Calculated properties

compound & space group & system & functional & result & experimental value \\
\hline
trizirconium tetranitride (Zr$_3$N$_4$) & R$\bar{3}$m & ε$_{biax}$ = +1.6% in the (0001) plane & evGW0@r²SCAN & calculated min. direct gap 1.562 eV & unstrained Zr3N4 (cubic Th3P4 type, I-43d): band gap = 1.6 eV (direct; spectroscopy combined with theory, soft X-ray spectroscopy) \\
Cd3Zn3S2Te4 & P3m1 & +3.38% shear strain between [1-100] and [0001] & GW (G0W0 from r²SCAN) & calculated min. direct gap 1.011 eV & - \\
C$_{13}$H$_{16}$Ru & P$\bar{1}$ & - & DD-RSH-CAM & calculated min. direct gap 5.624 eV & - \\
Ge$_2$H$_{12}$Al$_2$N$_2$ & P2$_1$/c & - & HISS & calculated min. direct gap 4.906 eV; direction-averaged hole mass m$_h$ (harmonic mean) 1.442 m_0 & - \\
K2AcBiSe4 & P2/m & - & B3LYP & calculated min. direct gap 2.917 eV & - \\
C$_5$H$_8$N$_4$O$_4$ & Cc & at p = 4 GPa & DSH & calculated min. direct gap 6.820 eV & - \\
NaScO2 & R-3m & on the lattice of NaYbO2 & r²SCAN+rVV10 & calculated min. direct gap 4.930 eV & - \\
K$_3$Cu$_3$P$_2$ & R$\bar{3}$m & - & DFT (PBEsol) & calculated min. direct gap 1.275 eV & - \\